First-principles data

sodium lithium niobium sulfide NaLiNb2S4 (P-3m1) | r2SCAN | formation energy per atom -1.49 eV per atom
magnesium cadmium zinc selenide MgCdZn2Se4 (I-42m) | r2SCAN | formation energy per atom -0.97 eV per atom
HfTiNi6 (P-6m2) | PET-OMat-S (machine-learned potential) | formation energy per atom -0.48 eV per atom
CuSiPS (R3m) | HSE06 | formation energy per atom -0.42 eV per atom
lead vanadium oxide Pb2V3O9 (P-3m1) | r2SCAN | formation energy per atom -2.11 eV per atom
Mg3Rh2H12 (R3) | r2SCAN | formation energy per atom -0.33 eV per atom
iron monoboride (Cmcm) | r2SCAN | formation energy per atom -0.27 eV per atom; vs measured: FeB (Pnma): formation enthalpy = -71.13 kJ/mol, or -0.3686 eV/atom (298 K)
copper zirconium molybdenum nitride CuZr2MoN4 (Cm), spin-unpolarized | r2SCAN | formation energy per atom -1.08 eV per atom
Ta3Ru5 (Cmmm) | r2SCAN | formation energy per atom -0.36 eV per atom
Ba3CS (P-1) | r2SCAN | formation energy per atom -0.99 eV per atom
Ta-Nb-Au-Pb compound TaNb2Au6Pb3 (Cmmm) | PET-OMAD-S (machine-learned potential) | formation energy per atom -0.01 eV per atom
Au-Pd compound AuPd4 (Immm) | RPA@r²SCAN | formation energy per atom -0.03 eV per atom
manganese(III) bromide (P-1) | r²SCAN+U+rVV10 | formation energy per atom -0.88 eV per atom
Cr6Se2S7 (Pca21) | r²SCAN+rVV10 | formation energy per atom -0.97 eV per atom
SbPOF8 (P21/c) | HSE06+D3 | formation energy per atom -2.45 eV per atom
V2Co (I4/mcm) | SevenNet-0 (machine-learned potential) | formation energy per atom -0.10 eV per atom
Mo13Cr3 (Amm2) | r2SCAN | formation energy per atom 0.09 eV per atom
La2MgCoZn (P4/mmm) | r2SCAN | formation energy per atom -0.05 eV per atom
Nb15Rh (Pm-3m) | r2SCAN | formation energy per atom -0.09 eV per atom
titanium platinum silicide TiPtSi (Pnma) | r²SCAN+rVV10 | formation energy per atom -1.09 eV per atom
potassium lead tin bromide KPbSnBr5 (C2/c) | r²SCAN+rVV10 | formation energy per atom -1.15 eV per atom
Ir-In-Ga compound Ir5InGa4 (P4/mmm) | r2SCAN | formation energy per atom -0.39 eV per atom
strontium gallium sulfide Sr3Ga2S6 (C2/c) | r2SCAN | formation energy per atom -1.72 eV per atom
potassium rubidium thallium oxide KRbTl2O2 (Cm) | HSE06 | formation energy per atom -0.90 eV per atom